r2SCAN gives tetragonal Mn₂Ga₃ (space group P4/m) a unit-cell volume of 144.2 Å³ and a number of formula units Z of 2. SevenNet-l3i5 (machine-learned potential) predicts that W3Cr (space group Fm-3m) has a unit cell volume of 239.9 Å³, a number of atoms in the cell of 16 and a volume per atom of 14.99 Å³. MS-B86bl gives tetragonal CuAl₂AsSe₂ (space group I-4m2) a volume of the unit cell (Z = 2) of 269.1 Å³. r2SCAN predicts that TiRuPtCu (space group Pmmm) has a conventional cell volume of 55.20 Å³, a number of atoms in the cell of 4 and a volume per atom of 13.80 Å³. SevenNet-0 (machine-learned potential) predicts that ScV4N5 (space group P4/mmm) has a cell volume V (10 atoms) of 153.7 Å³ and a volume per atom of 15.37 Å³. PET-OMat-S (machine-learned potential) predicts that monoclinic Na₃BSeS₂ (space group C2/c) has a volume of the unit cell (28 atoms) of 632.9 Å³ and a volume per atom of 22.60 Å³. r2SCAN gives hexagonal TiPo (space group P6₃/mmc) a unit cell volume (Z = 2) of 104.8 Å³. PBEsol predicts that orthorhombic SrPF (space group Cmcm) (remark: doubtful: it relaxed to a cell whose proportions differ from the given one's by over 8%) has a unit cell volume (12 atoms) of 223.6 Å³. HISS gives In3AlP3Bi (space group Cm) a unit cell volume (16 atoms) of 421.4 Å³. r²SCAN+rVV10 gives orthorhombic Mg₃Hg₂Se₅ (space group Imm2) a conventional cell volume of 542.8 Å³ and a number of atoms in the cell of 20. PET-OMat-S (machine-learned potential) gives rhombohedral Li₇VO₆ (space group R3) a conventional cell volume (hexagonal axes, Z = 3) of 371.5 Å³ and a volume per atom of 8.845 Å³. r²SCAN+rVV10 predicts that orthorhombic CsCaI₃ (space group Pnma) has a unit cell volume of 891.4 Å³ and a number of atoms in the cell of 20.